First-principles data

Crystal; Space group; Method; Result
wurtzite-derived Zn₂PN₃; -; PET-OMat-S (machine-learned potential); "unit cell volume 258.4 Å³; number of formula units Z 4; volume per atom 10.77 Å³"
Ca₃Mg₃In₂Ga; P6̄2m, #189; DFT (r2SCAN); "unit cell volume 236.8 Å³; number of atoms in the cell 9; volume per atom 26.31 Å³"
BiReO₄; Cmcm, #63; DFT (PBE); unit cell volume (24 atoms) 329.8 Å³
AsAlNSb; P3m1, #156; DFT (r2SCAN); "unit cell volume 83.18 Å³; number of atoms in the cell 4; volume per atom 20.80 Å³"
BaTiO3; Amm2; revTPSS; "unit cell volume 128.5 Å³; number of atoms in the cell 10; volume per atom 12.85 Å³"
V₃MoAl₂N₂; P3m1, #156; DFT (r2SCAN); "unit cell volume 94.46 Å³; number of atoms in the cell 8"
TiNBr; R-3m; r²SCAN+rVV10; "unit cell volume (hexagonal axes) 290.2 Å³; number of formula units Z 6"
NbAg5; P4/mmm; DFT (PBEsol); unit cell volume (Z = 1) 100.2 Å³
Hf₂BiN; P6₃/mmc, #194; DFT (PBEsol); "unit cell volume 137.7 Å³; number of formula units Z 2"
Cs₂Sr₂PBi; P4mm, #99; r²SCAN+D3(BJ)+SOC; "unit cell volume 260.9 Å³; number of formula units Z 1; volume per atom 43.48 Å³"
zirconium nitride; P6₃/mmc, #194; DFT (PBE); "unit cell volume (4 atoms) 51.11 Å³; volume per atom 12.78 Å³"
RbPdBr₃; Pm3̄m, #221; DFT (r2SCAN); "unit cell volume 142.6 Å³; number of formula units Z 1"
diiron silicide; P6̄2m, #189; TM; unit cell volume (Z = 3) 101.2 Å³
CaPd₂PSb; I4mm, #107; r²SCAN+rVV10; "unit cell volume 194.8 Å³; number of formula units Z 2"
Pt₂Al; Pmma, #51; DFT (PBEsol); "unit cell volume (24 atoms) 346.8 Å³; volume per atom 14.45 Å³"
Hf₃Nb₃Pd₂; Immm, #71; DFT (r2SCAN); "unit cell volume 297.3 Å³; number of formula units Z 2"